Simulation summary

DFT (PBEsol) run on LuTaO4 (P2/c) finished: volume of the unit cell (12 atoms) = 140.9 Å³, volume per atom = 11.74 Å³